First-principles data

triclinic C20H14N2O8 (space group P-1)
functional: SevenNet-l3i5+D3(BJ) (machine-learned potential)
lowest zone-center optical phonon frequency (negative if imaginary): 36.57 cm-1